Simulation summary

Calculations on GaIBr4Cl4 in C2, no. 5 with DFT-r2SCAN yield an I EFG V_zz of 203.44 10²¹ V/m², a η_Q(I) of 0.01 and a highest ¹²⁷I NQR frequency of 1015.3 MHz.